Compound	Symmetry	Theory	γ [mJ/(mol K²)]
orthorhombic InRuIrSn	Imm2	PBEsol+DMFT	4.252